Calculated properties

Q: What does r2SCAN give for Cs2K3CuO2Te in P-4m2?
A: The conventional cell volume is 296.4 Å³ and the number of formula units Z is 1.

Q: What does HSE06 give for K3Ba2MgSb3 in Amm2?
A: The unit cell volume is 677.9 Å³ and the number of formula units Z is 2.

Task: estimate the HSEsol result for potassium oxide (K2O2) in Cmce.
Answer: unit-cell volume 291.5 Å³, number of atoms in the cell 16 and volume per atom 18.22 Å³

Task: estimate the HISS result for IrGe in P213.
Answer: cell volume V 112.8 Å³ and number of atoms in the cell 8

Q: What does HSEsol give for cubic Laves phase HoRh2?
A: The unit cell volume (24 atoms) is 400.6 Å³.

Task: estimate the MACE-MPA-0 (machine-learned potential) result for BaZnOS in Cmcm.
Answer: volume of the conventional unit cell 323.8 Å³ and number of atoms in the cell 16

Q: What does PET-OMAD-S+D3(BJ) (machine-learned potential) give for SrO4Br2 in Ccce?
A: The volume of the unit cell (Z = 4) is 454.5 Å³ and the volume per atom is 16.23 Å³.

Task: estimate the PET-OMat-S (machine-learned potential) result for Rb2SnSeTe in P21/m.
Answer: conventional cell volume 446.3 Å³ and number of atoms in the cell 10

Task: estimate the r2SCAN result for CmAu in Pnma.
Answer: unit cell volume 200.8 Å³ and number of atoms in the cell 8

Task: estimate the r2SCAN+U result for Mn3TiO8 in Pm.
Answer: cell volume (Z = 1) 124.2 Å³

Q: What does EAM (force field) give for intermetallic TaTi2Al6 in C222?
A: The conventional cell volume (18 atoms) is 319.4 Å³.

Q: What does PET-OMat-S (machine-learned potential) give for Cd3Zn3Te4Se2 in Cm?
A: The cell volume V is 737.0 Å³ and the number of formula units Z is 2.

Q: What does PBEsol give for cadmium antimonide (CdSb2) in P43212?
A: The unit cell volume (24 atoms) is 841.0 Å³.

Task: estimate the PBE result for intermetallic FeRhNi2 in Fm-3m (remark: doubtful: a missing or small moment may come from starting with too little spin, or none).
Answer: conventional cell volume (16 atoms) 187.2 Å³

Q: What does r2SCAN give for yttrium copper oxide (YCu3O6) in P-3m1?
A: The volume of the unit cell is 117.5 Å³ and the number of formula units Z is 1.

Q: What does r2SCAN give for α-VO(SO4)?
A: The unit cell volume is 159.2 Å³ and the number of atoms in the cell is 14.